First-principles data

According to r2SCAN meta-GGA, the (110) surface of Cs3AlGe2O7 [C2/c] (ending in half a plane of Cs4O2 over Ge) has an outer atoms move out from slab middle (O) of -0.05 Å.

At the r2SCAN meta-GGA level, BaGe₃(0001) [P6₃/mmc] (BaGe₃-terminated, with BaGe₃ beneath) shows an outer atoms move out from slab middle (Ba) of -0.32 Å and an outer atoms move out from slab middle (Ge) of -0.24 Å.